Simulation summary

Calculations on YGa2 on Ge(110) with r²SCAN with HSE06 band edges (remark: this method failed its lab check) yield an n-type Schottky barrier height of 0.46 eV and a p-type Schottky barrier height of 0.19 eV. With DFT (PBEsol), we obtain for Li2CdSiSe4 (#121) an ε(0) of 8.7. With DFT (r2SCAN), we obtain for ZrNb2Mo2 (#63) a Zr 4d partial density of states at the Fermi level per eV per Zr atom of 0.84, a Nb 4d partial density of states at the Fermi level per eV per Nb atom of 0.82 and a Mo 4d partial density of states at the Fermi level per eV per Mo atom of 1.05. Calculations on a fluorine–oxygen defect pair (F_{O}–O_{i}) in beta-gallium oxide (#12) with hybrid DFT (HSE06) (remark: the host may rearrange around F_O–O_i(+1); F_O–O_i(-1) has rearranged away from the named sites) yield an E(+/-) - E_VBM of 1.97 eV and an E_CBM - E(+/-) of 2.22 eV. With r²SCAN+SOC, we obtain for holes in Sr2CaUO6 (#14) a maximum PF/τ at 300 K of 9.2 ×10¹⁰ W/(m K² s), a maximum PF/τ at 600 K of 11 ×10¹⁰ W/(m K² s) and a maximum PF/τ at 900 K of 11 ×10¹⁰ W/(m K² s). Calculations on NaGdCd10O8S4 (#1) with hybrid DFT (HSE06) yield a calculated energy gap of 1.43 eV. Calculations on Pt5GaAs (P4/mmm) with hybrid DFT (HSE06) yield a calculated band gap in the presence of spin-orbit coupling of 0.00 eV. With DFT (r2SCAN), we obtain for Ba2InNpO6 (#225) a ΔE to next VB (same spin) of 0.67 eV.